DFT results

[PBE] YCr2Si2 (space group I4/mmm): magnetic moment per atom = 0.00 Bohr magnetons per atom
[r2SCAN+rVV10] GaAsO3 (space group P-1): magnetic moment per atom = 0.00 Bohr magnetons per atom
[PBE] MnAu3 (space group I4/mmm): magnetic moment per atom = 0.00 Bohr magnetons per atom
[r2SCAN+rVV10] Hf3S (space group I-4): magnetic moment per atom = 0.00 Bohr magnetons per atom
[r2SCAN+rVV10] K2P4S11 (space group C2): magnetic moment per atom = 0.00 Bohr magnetons per atom
[r2SCAN] BaH2 (space group Fm-3m): magnetic moment per atom = 0.00 Bohr magnetons per atom
[r2SCAN+rVV10] LiMo4B4 (space group P-4m2) (remark: the magnetic order is undecided): magnetic moment per atom = 0.00 Bohr magnetons per atom
[r2SCAN] Ga2ReO6 (space group P42/mnm): magnetic moment per atom = 0.00 Bohr magnetons per atom
[r2SCAN+rVV10] RbLuTe2 (space group R-3m): magnetic moment per atom = 0.00 Bohr magnetons per atom
[r2SCAN] Dy2ZnSb4 (space group P-4m2) (remark: 4f moments left out): magnetic moment per atom = 0.00 Bohr magnetons per atom
[r2SCAN] Lu2O2S (space group P6_3/mmc): magnetic moment per atom = 0.00 Bohr magnetons per atom
[r2SCAN] LaCrS3 (space group Cmcm): magnetic moment per atom = 0.60 Bohr magnetons per atom